Computed values

With DFT-r2SCAN, we obtain for Mg3ZnGa in C2/m a first-neighbor distance r(Zn–Zn) of 2.46 angstrom, a first-neighbor distance r(Ga–Ga) of 2.56 angstrom, a shortest Mg–Zn distance of 2.71 angstrom and a shortest Mg–Ga distance of 2.72 angstrom.
Calculations on chalcopyrite InAlAs2 in I-42d (at 300 K) with r2SCAN+rVV10 yield a κL along a of 20 W m-1 K-1, a LTC along the b-axis of 20 W m-1 K-1 and a lattice thermal conductivity along the c axis of 18 W m-1 K-1.
Calculations on La3In2Al in P-3m1 with DFT-r2SCAN yield a reflectance at a wavelength of 450 nm of 61 %, a reflectance at a wavelength of 550 nm of 62 %, a reflectance at a wavelength of 633 nm of 56 % and a reflectance at a wavelength of 650 nm of 57 %.
Calculations on HfPdCu in I4mm with WC (remark: doubtful: it includes the strain energy of another functional's geometry) yield a formation energy per atom of -0.56 eV atom⁻¹.
With r2SCAN+U, we obtain for TiFe2O5 in Cc, No. 9 a net magnetic moment μ of 0.00 μB/atom.
Calculations on TiHfSbP in P63mc, No. 186 with DFT-r2SCAN yield a position of the reflectivity dip of 490 nm and a dip reflectivity R_dip of 43 %.
Calculations on GaLiRb2F6 in R-3m, No. 166 with r2SCAN+rVV10 yield a compression modulus of 51 GPa.
Calculations on CoPt12Sn3 in P4/mmm with DFT-r2SCAN yield a main component Vzz of the EFG tensor at Co of -3.37 ×10²¹ V/m², a cobalt electric field gradient (EFG) asymmetry parameter of 0.00, an abs(CQ) for Co of 34.2 MHz and a highest ν_NQR(Co) of 7.33 MHz.